DFT results

Within r2SCAN meta-GGA, Zr(PO4)F [C2/c] is found to have a 50 K vibrational entropy of 9.8 J/(mol K), a 100 K vibrational entropy of 33.6 J/(mol K), a 200 K vibrational entropy of 83.3 J/(mol K), a 298 K vibrational entropy of 126.0 J/(mol K), a 600 K vibrational entropy of 222.6 J/(mol K) and a 1000 K vibrational entropy of 304.5 J/(mol K). UO₂(H₂PO₂)₂·H₂O [P2₁/c] was studied in r2SCAN+rVV10, where its 50 K vibrational entropy equals 35 J/(mol K), its 100 K vibrational entropy equals 91 J/(mol K), its 200 K vibrational entropy equals 189 J/(mol K), its 298 K vibrational entropy equals 266 J/(mol K), its 600 K vibrational entropy equals 445 J/(mol K) and its 1000 K vibrational entropy equals 608 J/(mol K). strontium manganese rhodium oxide (SrMnRhO₆) [P312] was studied in r2SCAN meta-GGA, where its 50 K vibrational entropy equals 12.6 J/(mol K), its 100 K vibrational entropy equals 44.1 J/(mol K), its 200 K vibrational entropy equals 111.6 J/(mol K), its 298 K vibrational entropy equals 171.9 J/(mol K), its 600 K vibrational entropy equals 306.0 J/(mol K) and its 1000 K vibrational entropy equals 414.9 J/(mol K). Within r2SCAN meta-GGA, La₃Ge₆N₁₁ [P4bm] is found to have a 50 K vibrational entropy of 28 J/(mol K), a 100 K vibrational entropy of 104 J/(mol K), a 200 K vibrational entropy of 258 J/(mol K), a 298 K vibrational entropy of 388 J/(mol K), a 600 K vibrational entropy of 676 J/(mol K) and a 1000 K vibrational entropy of 916 J/(mol K). Rh(SO₄)F [P-1] was studied in r2SCAN meta-GGA, where its 50 K vibrational entropy equals 6.3 J/(mol K), its 100 K vibrational entropy equals 25.9 J/(mol K), its 200 K vibrational entropy equals 70.7 J/(mol K), its 298 K vibrational entropy equals 110.6 J/(mol K), its 600 K vibrational entropy equals 204.4 J/(mol K) and its 1000 K vibrational entropy equals 285.6 J/(mol K). Within r2SCAN meta-GGA, Li₃Ga(BO₃)₂ [P-1] is found to have a 50 K vibrational entropy of 7 J/(mol K), a 100 K vibrational entropy of 34 J/(mol K), a 200 K vibrational entropy of 102 J/(mol K), a 298 K vibrational entropy of 167 J/(mol K), a 600 K vibrational entropy of 323 J/(mol K) and a 1000 K vibrational entropy of 460 J/(mol K). Within r2SCAN meta-GGA, wurtzite-derived ZnSiN₂ is found to have a 50 K vibrational entropy of 2.0 J/(mol K), a 100 K vibrational entropy of 10.4 J/(mol K), a 200 K vibrational entropy of 32.4 J/(mol K), a 298 K vibrational entropy of 54.0 J/(mol K), a 600 K vibrational entropy of 107.2 J/(mol K) and a 1000 K vibrational entropy of 153.6 J/(mol K). LaAuIn intermetallic [P-62m] was studied in r2SCAN meta-GGA, where its 50 K vibrational entropy equals 26.4 J/(mol K), its 100 K vibrational entropy equals 64.8 J/(mol K), its 200 K vibrational entropy equals 112.5 J/(mol K), its 298 K vibrational entropy equals 141.6 J/(mol K), its 600 K vibrational entropy equals 193.5 J/(mol K) and its 1000 K vibrational entropy equals 231.6 J/(mol K). Within r2SCAN meta-GGA, SrCrTeO6 [P-31c] is found to have a 50 K vibrational entropy of 13.5 J/(mol K), a 100 K vibrational entropy of 45.0 J/(mol K), a 200 K vibrational entropy of 110.7 J/(mol K), a 298 K vibrational entropy of 169.2 J/(mol K), a 600 K vibrational entropy of 300.6 J/(mol K) and a 1000 K vibrational entropy of 409.5 J/(mol K). Within r2SCAN meta-GGA, zinc palladium platinum oxide (ZnPd₂PtO₆) [Cmmm] is found to have a 50 K vibrational entropy of 12 J/(mol K), a 100 K vibrational entropy of 45 J/(mol K), a 200 K vibrational entropy of 118 J/(mol K), a 298 K vibrational entropy of 184 J/(mol K), a 600 K vibrational entropy of 331 J/(mol K) and a 1000 K vibrational entropy of 451 J/(mol K). Within r2SCAN meta-GGA, calcium hafnium nitride (CaHfN₂) [R-3m] is found to have a 50 K vibrational entropy of 4.4 J/(mol K), a 100 K vibrational entropy of 18.4 J/(mol K), a 200 K vibrational entropy of 50.8 J/(mol K), a 298 K vibrational entropy of 79.6 J/(mol K), a 600 K vibrational entropy of 140.8 J/(mol K) and a 1000 K vibrational entropy of 189.6 J/(mol K). mawbyite (PbFe₂(AsO₄)₂(OH)₂) was studied in r2SCAN+U, where its 50 K vibrational entropy equals 31 J/(mol K), its 100 K vibrational entropy equals 94 J/(mol K), its 200 K vibrational entropy equals 218 J/(mol K), its 298 K vibrational entropy equals 323 J/(mol K), its 600 K vibrational entropy equals 556 J/(mol K) and its 1000 K vibrational entropy equals 751 J/(mol K). Within r2SCAN meta-GGA, copper molybdenum oxide (Cu₂MoO₅) [C2/m] is found to have a 50 K vibrational entropy of 18.4 J/(mol K), a 100 K vibrational entropy of 55.2 J/(mol K), a 200 K vibrational entropy of 124.8 J/(mol K), a 298 K vibrational entropy of 180.8 J/(mol K), a 600 K vibrational entropy of 300.0 J/(mol K) and a 1000 K vibrational entropy of 396.8 J/(mol K). magnesium vanadium fluoride (Mg₂VF₆) [P4₂/mnm] was studied in r2SCAN+U, where its 50 K vibrational entropy equals 6.3 J/(mol K), its 100 K vibrational entropy equals 36.0 J/(mol K), its 200 K vibrational entropy equals 111.6 J/(mol K), its 298 K vibrational entropy equals 178.2 J/(mol K), its 600 K vibrational entropy equals 318.6 J/(mol K) and its 1000 K vibrational entropy equals 429.3 J/(mol K). Within r2SCAN meta-GGA, lithium phosphide (Li₃P₇) [P2₁2₁2₁] is found to have a 50 K vibrational entropy of 23 J/(mol K), a 100 K vibrational entropy of 67 J/(mol K), a 200 K vibrational entropy of 162 J/(mol K), a 298 K vibrational entropy of 240 J/(mol K), a 600 K vibrational entropy of 399 J/(mol K) and a 1000 K vibrational entropy of 523 J/(mol K). Within r2SCAN meta-GGA, zirconium tin oxide (ZrSnO₄) [Cmmm] is found to have a 50 K vibrational entropy of 4.8 J/(mol K), a 100 K vibrational entropy of 23.4 J/(mol K), a 200 K vibrational entropy of 68.4 J/(mol K), a 298 K vibrational entropy of 108.6 J/(mol K), a 600 K vibrational entropy of 198.0 J/(mol K) and a 1000 K vibrational entropy of 271.2 J/(mol K). Within r2SCAN meta-GGA, YIrSn intermetallic [Pnma] is found to have a 50 K vibrational entropy of 16.2 J/(mol K), a 100 K vibrational entropy of 47.1 J/(mol K), a 200 K vibrational entropy of 91.5 J/(mol K), a 298 K vibrational entropy of 120.0 J/(mol K), a 600 K vibrational entropy of 171.3 J/(mol K) and a 1000 K vibrational entropy of 209.4 J/(mol K). rubidium sulfide (RbS₃) [P-1] was studied in r2SCAN+rVV10, where its 50 K vibrational entropy equals 32.4 J/(mol K), its 100 K vibrational entropy equals 70.4 J/(mol K), its 200 K vibrational entropy equals 122.4 J/(mol K), its 298 K vibrational entropy equals 156.8 J/(mol K), its 600 K vibrational entropy equals 222.4 J/(mol K) and its 1000 K vibrational entropy equals 272.4 J/(mol K). Within r2SCAN meta-GGA, Sr₂BN₂Br [R-3m] is found to have a 50 K vibrational entropy of 22.8 J/(mol K), a 100 K vibrational entropy of 62.4 J/(mol K), a 200 K vibrational entropy of 124.8 J/(mol K), a 298 K vibrational entropy of 169.8 J/(mol K), a 600 K vibrational entropy of 258.6 J/(mol K) and a 1000 K vibrational entropy of 330.0 J/(mol K). Within r2SCAN meta-GGA, titanium silicide (TiSi) [Cmcm] is found to have a 50 K vibrational entropy of 1.0 J/(mol K), a 100 K vibrational entropy of 6.8 J/(mol K), a 200 K vibrational entropy of 24.2 J/(mol K), a 298 K vibrational entropy of 39.6 J/(mol K), a 600 K vibrational entropy of 71.2 J/(mol K) and a 1000 K vibrational entropy of 96.0 J/(mol K). As measured, TiSi (orthorhombic, Pnma) has a standard entropy of 49 J/(mol K) (298 K). Within r2SCAN+rVV10, Li3LaTe3 [R-3] is found to have a 50 K vibrational entropy of 40.6 J/(mol K), a 100 K vibrational entropy of 99.4 J/(mol K), a 200 K vibrational entropy of 190.4 J/(mol K), a 298 K vibrational entropy of 252.7 J/(mol K), a 600 K vibrational entropy of 369.6 J/(mol K) and a 1000 K vibrational entropy of 457.8 J/(mol K). zinc manganese telluride (ZnMnTe₂) [P-4m2] was studied in r2SCAN+rVV10, where its 50 K vibrational entropy equals 31.6 J/(mol K), its 100 K vibrational entropy equals 72.0 J/(mol K), its 200 K vibrational entropy equals 130.0 J/(mol K), its 298 K vibrational entropy equals 167.6 J/(mol K), its 600 K vibrational entropy equals 236.0 J/(mol K) and its 1000 K vibrational entropy equals 286.8 J/(mol K). rubidium lanthanum oxide (RbLaO₂) [R-3m] was studied in r2SCAN meta-GGA, where its 50 K vibrational entropy equals 15.6 J/(mol K), its 100 K vibrational entropy equals 44.4 J/(mol K), its 200 K vibrational entropy equals 92.4 J/(mol K), its 298 K vibrational entropy equals 127.2 J/(mol K), its 600 K vibrational entropy equals 193.2 J/(mol K) and its 1000 K vibrational entropy equals 243.6 J/(mol K). Ba4MgSi2N6 [Fddd] was studied in r2SCAN meta-GGA, where its 50 K vibrational entropy equals 38 J/(mol K), its 100 K vibrational entropy equals 108 J/(mol K), its 200 K vibrational entropy equals 224 J/(mol K), its 298 K vibrational entropy equals 315 J/(mol K), its 600 K vibrational entropy equals 510 J/(mol K) and its 1000 K vibrational entropy equals 667 J/(mol K).